DFT results

Zr₂AuAg (P4/mmm, tetragonal) by r2SCAN → volume of the unit cell 78.61 Å³, number of formula units Z 1, volume per atom 19.65 Å³
Zn₂Cd₂S₂SeTe (C2, monoclinic) by PBEsol → volume of the unit cell 395.9 Å³, number of atoms in the cell 16, volume per atom 24.74 Å³
KNaH₄N₂ (Pm, monoclinic) by PBEsol → volume of the unit cell 94.90 Å³, number of atoms in the cell 8
KBaLaF₆ (P6̄, hexagonal) by r2SCAN → volume of the unit cell 147.1 Å³, number of formula units Z 1
beta-Ga2Se3 (Cc) by rev-vdW-DF2 → volume of the unit cell (20 atoms) 501.8 Å³
TiCuAl (F-43m) by PBEsol → volume of the unit cell 189.9 Å³, number of atoms in the cell 12
Na₂Ti₂Sb₂O (I4/mmm, tetragonal) by rVV10 → volume of the unit cell (Z = 2) 290.6 Å³
K₂HfI₆ (R3̄, rhombohedral) by rev-vdW-DF2 → volume of the unit cell (hexagonal axes) 1098 Å³, number of formula units Z 3
TlNi₂S₂ (I4/mmm, tetragonal) by PBE → volume of the unit cell (10 atoms) 186.9 Å³, volume per atom 18.69 Å³
NiPtH6 (R-3) by PBEsol → volume of the unit cell (hexagonal axes) 169.2 Å³, number of atoms in the cell 24
silver niobate (R3̄c, rhombohedral) by r2SCAN → volume of the unit cell (hexagonal axes, 30 atoms) 363.6 Å³
cobalt dioxide (P3̄m1, trigonal) by PBE → volume of the unit cell (Z = 1) 36.03 Å³
NbCd₇Sn₈Sb₈As₈ (P1, triclinic) by r²SCAN+rVV10 → volume of the unit cell (Z = 1) 994.6 Å³
LiAl2SbTe2 (Cmc21) by r²SCAN+rVV10 → volume of the unit cell 708.2 Å³, number of atoms in the cell 24
InAlSbAs (P3m1, trigonal) by r2SCAN → volume of the unit cell 115.5 Å³, number of formula units Z 1
Au7Ni2Sn2Sb (P-3m1) by PBEsol → volume of the unit cell (12 atoms) 227.5 Å³